Calculated properties

According to hybrid DFT (HSE06), F11 H8 N3 O2 Zn8 [P1, no. 1] has a cell volume of 368.6 Å³ and a number of atoms in the cell of 32.
At the MACE-MPA-0 (machine-learned potential) level, B4 Fe3 Mo1 [Pm, no. 6] shows a cell volume of 68.19 Å³, a number of formula units Z of 1 and a volume per atom of 8.523 Å³.
According to MACE-MPA-0+D3(BJ) (machine-learned potential), Al2 O6 Sc1 Y1 [P3̄m1, no. 164] has a cell volume of 111.0 Å³ and a number of formula units Z of 1.
At the RPBE level, Ag1 Hg1 O1 [F4̄3m, no. 216] shows a cell volume (12 atoms) of 216.9 Å³.
According to DFT (PBEsol), C4 Hf1 Zr5 [C2/m, no. 12] has a cell volume (20 atoms) of 302.3 Å³.
At the MS-PBEl level, Au2 Ta1 Ti3 [Amm2, no. 38] shows a cell volume of 204.1 Å³ and a number of formula units Z of 2.
According to DFT (r2SCAN), Ag2 Cu1 S1 Se3 Ta1 [Cm, no. 8] has a cell volume of 429.3 Å³ and a number of atoms in the cell of 16.
At the DFT (PBEsol) level, dimolybdenum carbide (Mo₂C) [P3̄m1, no. 164] shows a cell volume (3 atoms) of 36.84 Å³ and a volume per atom of 12.28 Å³.
According to DFT (PBEsol), S1 Se3 Si1 Sn2 [Cm, no. 8] has a cell volume (14 atoms) of 390.0 Å³.
At the DFT (r2SCAN) level, TaPt4Be3 [P4/mmm] shows a cell volume (Z = 1) of 99.92 Å³.
At the DFT (PBEsol) level, Au2 Cu1 In1 [P4/mmm, no. 123] shows a cell volume (Z = 1) of 66.43 Å³.
According to rev-vdW-DF2, As2 B3 Ga1 N2 [P3m1, no. 156] has a cell volume (8 atoms) of 104.0 Å³.
According to DFT (r2SCAN), B2 Ir2 Mg1 [Fddd, no. 70] has a cell volume (40 atoms) of 547.6 Å³.
According to PET-OMat-S (machine-learned potential), cesium hexachloroantimonate (CsSbCl₆) [R3̄, no. 148] has a cell volume (hexagonal axes, Z = 3) of 832.5 Å³ and a volume per atom of 34.69 Å³.
According to DFT (r2SCAN), Ag1 Cu1 Ga2 Se4 [I4̄, no. 82] has a cell volume of 373.0 Å³, a number of formula units Z of 2 and a volume per atom of 23.31 Å³.
At the PBE+D3+SOC level, trigonal selenium [P3₁21, no. 152] (remark: doubtful: it relaxed to a cell whose proportions differ from the given one's by over 8%) shows a cell volume (3 atoms) of 78.15 Å³.
According to DFT (PBE), Sr3Ti2HfO9 [P4/mmm] has a cell volume (Z = 1) of 194.1 Å³.
According to DFT (PBEsol), Co4 Pd5 [I4/mmm, no. 139] has a cell volume (Z = 2) of 233.2 Å³.
According to MACE-MPA-0+D3(BJ) (machine-learned potential), Hf1 S6 Sn2 [C2/m, no. 12] has a cell volume (Z = 2) of 396.4 Å³.
At the PET-OMat-S (machine-learned potential) level, C2 Si7 Sn1 [Cm, no. 8] shows a cell volume of 350.1 Å³, a number of formula units Z of 2 and a volume per atom of 17.51 Å³.
At the r2SCAN+rVV10 level, C₃₂H₄₀Cl₄N₂Pd [P1̄, no. 2] shows a cell volume of 750.5 Å³, a number of atoms in the cell of 79 and a volume per atom of 9.500 Å³.
At the DFT (PBE) level, Ba1 Hf2 O6 Yb1 [Pmc2₁, no. 26] shows a cell volume (20 atoms) of 280.8 Å³.
At the PET-OMat-S (machine-learned potential) level, La4Ru3Cu [Pmm2] shows a cell volume of 191.8 Å³ and a number of formula units Z of 1.
According to MACE-MPA-0 (machine-learned potential), Au1 Ca1 Ge1 [P6₃/mmc, no. 194] has a cell volume of 133.6 Å³ and a number of atoms in the cell of 6.